DFT results

Calculations on NiAu2Zn in P4mm with PBEsol yield a volume of the conventional unit cell (4 atoms) of 57.36 Å³.

Calculations on RbLuF₄ in R3̄m with r2SCAN yield a volume of the conventional unit cell (hexagonal axes) of 297.5 Å³ and a number of atoms in the cell of 18.